Computed values

Calculations on a (100)-oriented surface of cubic Pd7Te (space group Fm-3m) with r2SCAN+rVV10 yield a surface energy γ of 1.66 J m-2.

Calculations on a (230)-oriented surface of orthorhombic Al3As3SeZn (space group Pmn21) with r²SCAN yield a surface energy γ of 0.56 J m-2.

With GGA-PBEsol, we obtain for a (11-20)-oriented surface of rhombohedral Ba2PdSe (space group R-3m) (film 4.6 angstroms in thickness) a surface energy γ of 0.50 J m-2.

Calculations on a (110)-oriented surface of cubic CaH6Ni2Sr (space group Fm-3m) (non-spin-polarized) with r²SCAN yield a surface energy γ of 0.77 J m-2.

Calculations on the (101) surface of MgZr2As2 (space group P4/mbm) (12.8 Å film) with HSE (remark: doubtful: it includes the strain energy of another functional's geometry) yield a surface energy γ of 1.63 J m-2.

With r²SCAN, we obtain for a (100)-oriented surface of tetragonal O4Sr2Ta (space group I4/mmm) (film 4.0 angstroms in thickness) a surface energy γ of 0.86 J m-2.

Calculations on a (21-34)-oriented surface of rhombohedral O6Ta3Ti (space group R-3) (terminated by O6Ta3Ti over O6Ta3Ti) with r2SCAN+U yield a surface energy γ of 1.51 J m-2.

Calculations on a (010)-oriented surface of monoclinic O8Ta2Zn3 (space group C2/c) with r²SCAN yield a surface energy γ of 0.94 J m-2.

Calculations on a (11-20)-oriented surface of hexagonal Mg2PtSn (space group P63/mmc) (film 11.5 angstroms in thickness) with r2SCAN+SOC yield a surface energy γ of 0.89 J m-2.

With r²SCAN, we obtain for a (21-30)-oriented surface of hexagonal BFe6Ga2 (space group P-62m) a surface energy γ of 2.03 J m-2.

With r2SCAN+rVV10, we obtain for the (10-2) surface of KHC2O4 (space group P21/c) (ending in O over C) a surface energy γ of 0.24 J m-2.

Calculations on a (010)-oriented surface of orthorhombic HgSe2Tl2 (space group Pbam) (film 5.7 angstroms in thickness) with r²SCAN yield a surface energy γ of 0.26 J m-2.